L12 zirconium trialuminide, spin-orbit: if heavy
functional: r²SCAN
logarithmic mean energy of the phonons that couple in r2SCAN, with any correction for spin-orbit coupling: 24.5 meV
London penetration depth without defects in r2SCAN, with any correction for spin-orbit coupling: 34 nm
coherence length without defects in r2SCAN, with any correction for spin-orbit coupling: 1870 nm
product of λ and the phonons' mean square energy in r2SCAN, with any correction for spin-orbit coupling: 299 meV²

cubic Sc<sub>4</sub>ZnAl<sub>3</sub> (space group Im-3m), spin-orbit: if heavy
functional: r²SCAN
logarithmic mean energy of the phonons that couple in r2SCAN, with any correction for spin-orbit coupling: 19.7 meV
product of λ and the phonons' mean square energy in r2SCAN, with any correction for spin-orbit coupling: 102 meV²